First-principles data

With GW (G0W0 from HSE06), we obtain for rhombohedral Sc₆WO₁₂ (space group R3̄) a computed smallest valence-to-conduction band gap at the same k-point of 5.361 eV.